First-principles data

At the revTPSS level, skutterudite cobalt triarsenide in Im-3, No. 204 shows a unit cell volume (Z = 8) of 544.0 Å³ and a volume per atom of 17.00 Å³.

According to DFT-r2SCAN, Sr3MnN3 in Cmcm, No. 63 has a unit cell volume of 503.6 Å³ and a number of atoms in the cell of 28.

At the DFT-r2SCAN level, CsLuMo2O8 in P-3m1, No. 164 shows a cell volume of 250.4 Å³ and a number of atoms in the cell of 12.

At the DFT-r2SCAN level, ScVB3 in Cmcm, No. 63 shows a unit cell volume of 191.2 Å³, a number of atoms in the cell of 20 and a volume per atom of 9.560 Å³.

According to DFT-r2SCAN, LiYS2 in I4_1/amd, No. 141 has a cell volume of 329.8 Å³, a number of atoms in the cell of 16 and a volume per atom of 20.61 Å³.

At the DFT-PBEsol level, ScCoH6 in R-3m shows a conventional cell volume (hexagonal axes) of 155.0 Å³ and a number of formula units Z of 3.

At the DFT-r2SCAN level, AuAg5 in P4/mmm shows a unit cell volume of 103.8 Å³ and a number of atoms in the cell of 6.

According to DFT-PBEsol, RhNiPd4 in Amm2, No. 38 has a unit cell volume of 166.4 Å³, a number of atoms in the cell of 12 and a volume per atom of 13.87 Å³.

At the MACE-MPA-0 (machine-learned potential) level, BaMn2PBi in I4mm, No. 107 (remark: not the ground state) shows a unit cell volume of 226.5 Å³ and a number of formula units Z of 2.

According to PET-OMat-S (machine-learned potential), CuAu3Ag2Sn2 in Pn-3m has a volume of the unit cell (Z = 2) of 305.4 Å³ and a volume per atom of 19.09 Å³.

At the DFT-r2SCAN level, Sc2MnAgC in P4/mmm shows a volume of the unit cell of 81.38 Å³, a number of formula units Z of 1 and a volume per atom of 16.28 Å³.

At the DFT-r2SCAN level, LaGaTeO6 in Pna2_1, No. 33 shows a unit cell volume (36 atoms) of 444.2 Å³.